DFT results

Q: What does DFT (r2SCAN) give for the (010) orthorhombic Ir6ZnAl5 surface in Cmmm (remark: on the IrAl side of (010), nearest to Al and Ir)?
A: The r²SCAN barrier height ΔE‡ for dissociating adsorbed H2O is 0.52 eV, the kinetic barrier to dissociative adsorption of H2O gas with the r2SCAN meta-GGA is 0.01 eV, the dissociative chemisorption energy of H2O with fragments on neighbouring sites at the r²SCAN level is -1.25 eV and the H2O dissociation TS energy (r2SCAN) is 0.01 eV.